First-principles data

Calculations on tetragonal Fe₃MnSi₈ in P4/mmm with r2SCAN yield an Im ε_inter at ħω = 0.5 eV of 28, an Im ε_inter at ħω = 0.75 eV of 20, an Im ε_inter at ħω = 1 eV of 12, an Im ε_inter at ħω = 1.25 eV of 8.8, an Im ε_inter at ħω = 1.5 eV of 7.9 and an Im ε_inter at ħω = 2 eV of 15.